Computed values

We ran r²SCAN on NbPtCu in P-6m2 and found that its reflectivity at 450 nm is 64 %, its reflectivity at 550 nm is 49 %, its reflectivity at 633 nm is 52 % and its reflectivity at 650 nm is 54 %. When AuFeKI5 in C2/c is calculated with r2SCAN+U+rVV10, the first-neighbor distance r(Fe–I) is 2.54 Å, the first-neighbor distance r(Au–I) is 2.61 Å and the first-neighbor distance r(K–I) is 3.50 Å. We ran r²SCAN on a dilute Se impurity in ε-Al8Fe5 (remark: it replaces Al) and found that its solution energy E_sol at solute saturation is 3.16 eV and its volume change is 7.2 Å³ per solute atom. When Cu4Ni15V in P4/mmm is calculated with r²SCAN, the magnetic moment at the V site is -0.23 μB. When Sr2V2OF10 in Cmce is calculated with r2SCAN+U, the Vzz(O) is -3.30 ×10²¹ V/m², the (Vxx − Vyy)/Vzz at the O site is 0.13, the absolute value of eQV_zz/h at the oxygen nucleus is 2.04 MHz and the position of the highest-frequency peak in the oxygen NQR spectrum is 0.611 MHz. When LiCuThS3 in Cmcm is calculated with r2SCAN + SOC, the SOC-corrected r2SCAN band gap is 2.00 eV. We ran PBEsol on Nb2ZnC in P63/mmc (+2% biaxial strain in the (10-10) plane, other dimensions held) and found that its electronic density of states near the Fermi level (within about 0.2 eV) is 0.402 states/eV per atom, its energy relative to the unstrained structure is 13.60 meV per atom and its average in-plane stress (tensile positive) is 7.194 GPa. We ran r2SCAN+rVV10 on CuTeSeCl in P2_1/c and found that its average on-site harmonic force constant for copper is 70 N/m, its average on-site harmonic force constant for tellurium is 126 N/m, its average on-site harmonic force constant for selenium is 116 N/m and its average on-site harmonic force constant for chlorine is 63 N/m. We ran HSE06 on Al3AgY4 in Pmmm and found that its atomic volume is 23.7 Å^3/atom. We ran r2SCAN+rVV10 with HSE06 band edges on K2Se (110) (Fm-3m) on a Bi2O2Se (103) (I4/mmm) substrate and found that its valence band offset ΔEv (positive if lower in Bi2O2Se) is -0.62 eV. When Ga4Rh4La3 in C2/m is calculated with r²SCAN, the absorption cross section per unit volume of a small sphere in water from 400 to 700 nm is 17 μm²/μm³ and the absorption cross section per unit volume of a small sphere in water from 700 to 1350 nm is 5.4 μm²/μm³. When Y2SiP4O15 in P2_12_12 is calculated with r²SCAN (remark: without LO-TO splitting), the ω_max(Γ) is 1240 cm-1. We ran r²SCAN on Mo2Sc3Ge4 in Pnma and found that its ρλ product along the least favorable axis is 46.0 ×10⁻¹⁶ Ω m². We ran r2SCAN+rVV10 on C3H6O2 in P21/c and found that its 46 component of the elastic stiffness tensor in Voigt notation is 1.4 GPa. We ran r²SCAN on RhPd7Pt4 in P-3m1 and found that its Rh-4d N(EF) per eV per Rh atom is 1.68, its Pd-4d N(EF) per eV per Pd atom is 1.51 and its Pt-5d N(EF) per eV per Pt atom is 1.43. We ran r2SCAN+rVV10 on the Cr2O3 (01-12) (R-3c)/Si3Ge (112) (P-4m2) [diamond structure (110)] interface and found that its work of separation is 1.73 J/m², its shortest interatomic distance across the interface is 1.73 Å and its interface dipole is -0.97 eV.